Q: What does r2SCAN give for HgHf2 in I4/mmm (remark: without LO-TO splitting)?
A: The top zone-centre optical mode is 160 cm⁻¹.

Q: What does HSE06 give for the vacancy–vacancy complex (V_Se–V_Se) in zinc-blende ZnSe?
A: The metastable (0/+1) level relative to the valence band maximum is 1.04 eV and the metastable (0/+1) level's depth below the conduction band minimum is 1.37 eV.

Q: What does r2SCAN give for Eu2SiN3 in Cmce?
A: The formation energy is -1.4 eV atom⁻¹.

Q: What does HSE06 give for GaSiO3 in C2/c?
A: The computed Eg^dir is 5.46 eV.

Task: estimate the WC result for ZnRhSr2N in P4/mmm.
Answer: formation energy -0.6 eV atom⁻¹

Task: estimate the r2SCAN result for MnMgBaS3 in Cmcm (300 K).
Answer: frequency below which phonons contribute 50% of κL 53 cm⁻¹ and frequency below which phonons contribute 90% of κL 175 cm⁻¹

Q: What does r2SCAN give for Li2CaTa2O7 in Pnma?
A: The volume is 11 A^3/atom.

Q: What does PBEsol+D3(BJ) give for a lithium substitutional on zinc in ordered Hg0.75Zn0.25S0.25Te0.75 in R3m (sublattice concentration 1/4)?
A: The computed occupied-unoccupied gap is 0.000 eV.

Q: What does r2SCAN give for GaIn6Mg5 in Immm?
A: The unscreened free-electron (Drude) plasma energy is 7.69 eV, the minimum principal-axis bare plasma energy ħω_p,min is 6.96 eV, the energy of the lowest plasmon mode is 11.65 eV, the plasmonic FOM (−Re ε/Im ε) at 633 nm is 1.6, the absorptance averaged over the solar spectrum in the opaque limit is 14 % and the fraction of daylight transmitted by a 10-nm-thick film is 13 %.

Q: What does r2SCAN+rVV10 give for P31c Si3N4(10-10) on Cmc21 Ca3Ti2O7(100)?
A: The work of separation is 2.22 J/m2, the minimum interfacial distance is 1.61 angstrom and the interface dipole barrier is 2.82 eV.

Task: estimate the r2SCAN result for TaSmNaKO5 in P4/nmm.
Answer: bulk modulus 86 GPa

Q: What does r2SCAN give for BaCdPF in P63mc?
A: The bulk modulus is 53 GPa.

Task: estimate the r2SCAN+rVV10 result for InMgAgSe3 in Cm.
Answer: C44 17.1 GPa, C55 14.4 GPa, C66 9.1 GPa, C15 -2.3 GPa, C25 -4.8 GPa and C35 6.1 GPa

Q: What does r2SCAN + spin-orbit coupling give for free holes in ordered ZnTe0.25Se0.75 in R3m (remark: The undoped crystal's own electrons and holes change the coefficient by 10 μV/K or more up to 10¹⁸ per cm³ at 900 K, and the second set's often at heavier doping and lower temperature too. Those values hang on the gap, and on giving electrons and holes the same relaxation time. r2SCAN usually makes a gap too narrow. HSE06 gives these bands a gap of 1.24 eV)?
A: The Seebeck coefficient at 300 K and a carrier concentration of 1e+18 cm⁻³ is 414 μV K⁻¹, the Seebeck coefficient at 300 K and a carrier concentration of 1e+19 cm⁻³ is 217 μV K⁻¹ and the Seebeck coefficient at 300 K and a carrier concentration of 1e+20 cm⁻³ is 49 μV K⁻¹.

Task: estimate the r2SCAN result for Nb2MgO4 in Pbcm (remark: has imaginary modes).
Answer: total (electronic + ionic) dielectric constant 13

Q: What does r2SCAN give for MoNbTi in I4mm?
A: The bulk resistivity times mean free path along the axis where the product is largest is 12.4 ×10⁻¹⁶ Ω m².